Computed values

Crystal, Space group, Case, Functional, Result
nickel(II) metaphosphate, No. 15, -, r2SCAN+U, C46 -4.9 GPa
hafnium disulphide, No. 227, -, DFT-r2SCAN, volume per atom 23.2 Å³ per atom
CdAlSiN3, No. 4, -3% biaxial strain in the (100) plane, HSEsol, volume per atom 10.7 Å³ per atom
MnFeAl2, Cmmm, -, DFT-r2SCAN, Mn 3d orbital occupancy per atom 5.8; normalized first moment of the occupied Mn 3d projected density of states about EF -2.42 eV; Fe 3d orbital occupancy per atom 6.8; normalized first moment of the occupied Fe 3d projected density of states about EF -2.59 eV; Al 3p orbital occupancy per atom 2.5; normalized first moment of the occupied Al 3p projected density of states about EF -3.86 eV